compound & symmetry & functional & modulus of rigidity [GPa] & tensile modulus [GPa] & Poisson's ratio (μ) & density [g cm⁻³] & bulk modulus −V(∂P/∂V) [GPa] & universal elastic anisotropy index \\
\hline
Ba2Sr3GaAl5 & P-6m2 & r²SCAN & 17.3 & 44.3 & 0.28 & 3.75 & 33.2 & 0.12 \\